At the DFT (r2SCAN) level, Ti2NiCu3 in Fddd shows a reflectivity for light of wavelength 450 nm of 57 %, a reflectivity for light of wavelength 550 nm of 54 %, a reflectivity for light of wavelength 633 nm of 52 % and a reflectivity for light of wavelength 650 nm of 53 %.

According to DFT (r2SCAN), ThNiAl4Si2 in P4/mmm has an absorption cross section per unit volume of a small sphere in water from 400 to 700 nm of 11 μm²/μm³ and an absorption cross section per unit volume of a small sphere in water from 700 to 1350 nm of 4.6 μm²/μm³.

At the r2SCAN with HSE06 band edges level, interstitial ruthenium in ferroelectric orthorhombic zirconium(IV) oxide (remark: further charges may be stable) shows an emission FWHM at room temperature for hole capture in charge state 0 of 0.62 eV.

According to Boltzmann equation in r2SCAN, α-samarium sesquisulfide has a fraction of the phonon thermal conductivity carried by interband tunneling at room temperature (r2SCAN BTE) of 7.70 %, a κL anisotropy (max/min) at room temperature from the r²SCAN phonon BTE of 2.17, a κ_lat along the lowest-conductivity axis (T = 300 K, BTE, r²SCAN) of 1.86 W/(m·K), a mean ratio of phonon line width to phonon frequency at room temperature (DFT-BTE, r2SCAN) of 2.03 % and a r2SCAN direction-averaged lattice thermal conductivity κL at room temperature of 2.74 W/(m·K).

According to DFT (r2SCAN), Y2RuGa in P4/mmm has a density of states at the Fermi level of 0.47 per eV per atom.

According to DFT (r2SCAN), ordered BaMg2PSb0.5As0.5 in I4mm has a formation enthalpy of -1.01 eV per atom.

According to DFT (r2SCAN), LuRu4B4 in I41/acd has a density of states at the Fermi level of 0.78 per eV per atom.

At the r2SCANh level, Sr5Ta2O10 in Cmc21 shows a formation enthalpy of -3.19 eV per atom.

According to rVV10, C4H10F4GeS2 in P21/c (4.5 GPa) (remark: doubtful) has a hole effective mass (harmonic mean over directions) of 7.184 m_e.

At the hybrid DFT (HSE06) level, VPdIr2Pt2 in C2/m (superlattice, 1/1 stacking) shows a formation enthalpy of -0.16 eV per atom.

At the diffusion Monte Carlo on cohesion (with LDA's fixed nodes) level, 3C-SiC in F-43m shows a cohesive energy E_coh from diffusion quantum Monte Carlo of 6.47 eV per atom. When it is measured, the cohesive energy is 6.5 eV per atom (β).

According to DFT (r2SCAN), LaPtAlSi2 in I4mm has an Al quadrupolar coupling constant CQ (absolute value) of 8.06 MHz, a highest-frequency Al NQR line of 2.42 MHz, a zz component of the Si electric-field-gradient tensor in its principal axis system of 3.43 ×10²¹ V/m² and an electric field gradient asymmetry η at the silicon nucleus of 0.84.

At the DFT (r2SCAN) level, GaHfTe in P4/nmm shows a volume per atom of 21.4 Å^3/atom.

According to r2SCAN+rVV10, C14H18Cu2N2O14 in P-1 has a N 2p PDOS per atom integrated over occupied states of 3.2, an occupied N 2p band center relative to the valence band maximum of -5.63 eV, a H 1s PDOS per atom integrated over occupied states of 0.5, an occupied H 1s band center relative to the valence band maximum of -7.22 eV, a Cu 3d PDOS per atom integrated over occupied states of 9.2 and an occupied Cu 3d band center relative to the valence band maximum of -2.08 eV.

According to r2SCAN+SOC, Ba2AsBr in R-3m has a magnitude of the valence-band spin splitting of 0.00 meV, a VB spin-splitting coefficient α of 0.00 eV Å, a SOC-induced conduction-band spin splitting of 0.00 meV and a k-linear conduction-band spin-splitting coefficient of 0.00 eV Å.

At the r2SCAN+SOC level, MgCd2UO6 in P21/c shows a r2SCAN band gap with spin-orbit coupling of 1.77 eV.

According to DFT (r2SCAN), PtCuAl4 in P4/mmm has a visible light transmittance of a 10 nm film of 58 %, a spectral width of the indefinite-permittivity range of 0.00 eV and an average imaginary part of the interband relative permittivity (800–2500 nm) of 27.

According to r2SCAN+rVV10, Tl3Y2ScS6 in C2/m has a calculated minimum direct band gap of 1.97 eV and a calculated energy gap including spin-orbit interaction of 1.35 eV.

According to rVV10, 1T-SiTe2 in P-3m1 has a volume per atom of 28.7 Å^3/atom.

At the DFT (r2SCAN) level, the (0 0 1) La3Ni2Ge4 surface in C2/m (top layer Ge, then La) shows a mean tensile surface stress (τ11 + τ22)/2 of 1.1 N/m.

At the r2SCAN+rVV10 level, Pa2GeS6 in Pnnm shows an average net Bader charge per Pa atom of 2.35 e, an average net Bader charge per Ge atom of 1.00 e and an average net Bader charge per S atom of -0.95 e.

According to hybrid DFT (HSE06), carbon incorporated on the oxygen site in a-In2O3 (mean value for the sites sampled) (remark: this method failed its lab check; a learned potential made the glass; only 3 of 6 sites gave a value) has an effective Hubbard U in charge state -1 of -0.77 eV.

At the DFT (r2SCAN) level, ordered Mg0.8Cd0.2S in P3m1 (absolute temperature 300 K) shows a median group speed of heat-carrying modes in the direction of poorest heat conduction of 2.6 km s⁻¹ and a median phonon lifetime (heat-carrying modes, minimum-κ direction) of 170 ps.

According to DFT (r2SCAN), RhTi3Te6 in R-3 has a real part of the dielectric constant at a wavelength of 633 nm of 3.4 and an imaginary part of the dielectric function at 633 nm of 14.